First-principles data

HfSr2SiO6 (Fm-3m, No. 225) by DD-r²SCANH with spin-orbit coupling => theoretical band gap Eg 7.14 eV
SrGaGeH (P3m1) by HSE06@PBE => theoretical band gap Eg 1.01 eV